DFT results

1. Tl2NbV5O16 in P-1: DFT (r2SCAN) (remark: with most of the surface rearranged) elongation of the equilibrium shape 1.21, flatness of the equilibrium shape 1.1
2. YAgCd2 in Cmcm: r²SCAN+rVV10 elongation of the equilibrium shape 1.06, flatness of the equilibrium shape 1.06, share of the equilibrium shape on its main form of face 25 %, mean surface energy of the equilibrium shape 1.17 J/m², formation energy of a 5 nm particle -0.098 eV per atom, sphericity of the equilibrium shape 0.96
3. Na2Ti4O9 in P-1: r²SCAN+rVV10 elongation of the equilibrium shape 1.21, flatness of the equilibrium shape 1.95, share of the equilibrium shape on its main form of face 39 %, mean surface energy of the equilibrium shape 0.81 J/m², formation energy of a 5 nm particle -3.039 eV per atom, sphericity of the equilibrium shape 0.84
4. TlBa2ReO6 in R-3: DFT (r2SCAN) elongation of the equilibrium shape 1, flatness of the equilibrium shape 1.01, share of the equilibrium shape on its main form of face 43 %, mean surface energy of the equilibrium shape 0.37 J/m², formation energy of a 5 nm particle -2.192 eV per atom, sphericity of the equilibrium shape 0.93